DFT results

strontium metavanadate (SrV$_{2}$O$_{6}$) (Pnma), holes in the valence band
functional: r2SCAN+SOC
remark: The holes are so heavy that they may hop rather than move in bands, which the calculation assumes
S at carrier concentration 1e+18 cm⁻³ and T = 900 K: 901 μV/K
S at carrier concentration 1e+19 cm⁻³ and T = 900 K: 703 μV/K
S at carrier concentration 1e+20 cm⁻³ and T = 900 K: 505 μV/K
S at carrier concentration 1e+21 cm⁻³ and T = 900 K: 308 μV/K

NaAlAsH (P63mc)
functional: r2SCAN
E$_{form}$: -0.55 eV/atom

B$_{6}$Co$_{4}$O$_{13}$ (I-43m)
functional: HSE06
theoretical band gap E$_{g}$: 4.63 eV

CuRh (R-3m)
functional: r2SCAN
Rh 4d PDOS at E$_{F}$ (states/eV/Rh atom): 1.71
Cu 3d PDOS at E$_{F}$ (states/eV/Cu atom): 0.38